When N$_{\mathrm{S}}$ in P$_{2}$TeS$_{6}$ [#146] (9b site (-0.01, 0.31, 0.97), under growth conditions most favorable to the defect) is calculated with r2SCAN+rVV10 with HSE06 band edges (remark: further charges may be stable), the E$_{form}$ at the VBM (q = +1) is 3.08 eV and the E$_{form}$ at the VBM (q = -1) is 2.86 eV.
When F$_{\mathrm{S}}$ in Nb$_{2}$PS$_{10}$ [#18] (4c position, (x, y, z) = (0.19, 0.72, 0.07), growth chemical potentials minimizing the defect's E$_{form}$) is calculated with r2SCAN+rVV10 with HSE06 band edges (remark: further charges may be stable), the E$_{form}$ at the VBM (q = +1) is 1.15 eV, the E$_{form}$ at the VBM (q = 0) is 1.92 eV and the E$_{form}$ at the VBM (q = -1) is 2.57 eV.
We ran r2SCAN with HSE06 band edges on H$_{\mathrm{i}}$ in SnZnCu$_{2}$SeS$_{3}$ [#1] (growth conditions giving the lowest defect formation energy) and found that its E$_{form}$ at the VBM (q = +1) is 0.92 eV, its E$_{form}$ at the VBM (q = 0) is 2.06 eV and its E$_{form}$ at the VBM (q = -1) is 2.88 eV.
When interstitial H in Mg3Se2S [Cc] (in the growth that favours it most) is calculated with r2SCAN+rVV10 with HSE06 band edges, the E$_{form}$ at the VBM (q = +1) is 0.18 eV and the E$_{form}$ at the VBM (q = -1) is 4.17 eV.